Simulation summary

formula	symmetry	functional	conventional cell volume (Z = 4) [Å³]
CaAu₅	F4̄3m, cubic	PET-MAD-S 1.6 (machine-learned potential)	477.6